Formula & Space group & Method & Remark & net magnetic moment [μB per formula unit] \\
\hline
La24MnTi7O48 & Cm & HSE06 & the magnetic order is undecided & 1.00 \\
Fe$_{2}$Se$_{3}$O$_{9}$ & P6$_{3}$/m, No. 176 & PBEsol & not the ground state & 10.00 \\
GaFeMn$_{2}$ & P4/mmm, No. 123 & LDA & other calculations of this phase find no net moment & 5.30 \\
Mo$_{2}$Na$_{3}$Br$_{9}$ & Cm, No. 8 & r2SCAN+rVV10 & - & 0.00 \\
Ga$_{3}$NiYGe & I4mm, No. 107 & r2SCAN & - & 0.00 \\
TaNdSr$_{2}$O$_{6}$ & P2$_{1}$/c, No. 14 & r2SCAN & 4f moments left out & 0.00 \\
Rb2TlCo2F7 & Imm2 & r2SCAN+U & - & 0.00 \\
Al$_{2}$Ca$_{4}$Sb$_{2}$Se$_{3}$ & P$\bar{3}$m1, No. 164 & r2SCAN & - & 0.00 \\
PbK$_{2}$H$_{2}$S$_{3}$ & P1, No. 1 & r2SCAN+rVV10 & - & 0.00 \\
Nb$_{2}$Fe$_{2}$La$_{3}$Sr$_{2}$P$_{2}$N$_{7}$ & I4/mmm, No. 139 & r2SCAN & - & 0.00 \\
MnNi4Ga3 & P4/mmm & r2SCAN & - & 0.00 \\
Ni$_{8}$MnSc$_{3}$ & R3m, No. 160 & r2SCAN & - & 5.41 \\
BiMg$_{2}$KSe & P2$_{1}$/m, No. 11 & r2SCAN+rVV10 & - & 0.00 \\
CoRhIn2O8 & P-1 & PBEsol & another spin order may be lower & 1.77 \\
In$_{2}$MgSiN$_{4}$ & Pna2$_{1}$, No. 33 & r2SCAN & - & 0.00 \\
BiNdSbO$_{4}$Br & I4/mmm, No. 139 & v2-sregTM & another spin order may be lower & 3.00 \\
Ni$_{6}$CoPt & P4/mmm, No. 123 & r2SCAN & another spin order may be lower & 7.06 \\
layered lithium nickel oxide & - & WC & another spin order may be lower & 1.0 \\
EuAgScS3 & C2/m & r2SCAN & - & 0.00 \\
Pb2ZnReO6 & Fm-3m & MS2 & another spin order may be lower & 0.76 \\
Pb2CoVO6 & C2/m & r2SCAN & - & 0.00 \\
Co$_{2}$WVSb$_{2}$ & P$\bar{4}$m2, No. 115 & PBEsol & another spin order may be lower & 2.91 \\
GeSi$_{9}$ & I$\bar{4}$, No. 82 & HSE06+D3 & - & 0.00 \\
Sc$_{3}$LiO & Pm$\bar{3}$m, No. 221 & r2SCAN & - & 1.07 \\
Mg$_{5}$Se$_{3}$ & R$\bar{3}$m, No. 166 & r2SCAN+rVV10 & - & 0.00 \\
HfCdN$_{2}$ & P3m1, No. 156 & r2SCAN & - & 0.00 \\
HfSe3 & P21/m & r2SCAN+rVV10 & - & 0.00 \\
LiLa2CoO6 & R-3 & r2SCAN+U & the magnetic order is undecided & 0.00 \\
Co$_{3}$Mg$_{2}$P & P6$_{3}$/mmc, No. 194 & r2SCAN & - & 0.00 \\
Ag2TeO3 & P21/c & r2SCAN & - & 0.00 \\
ZrHg2Al5 & Pmma & r2SCAN & - & 0.00 \\
Co$_{3}$FeB$_{4}$ & Pm, No. 6 & PBE & - & 0.95 \\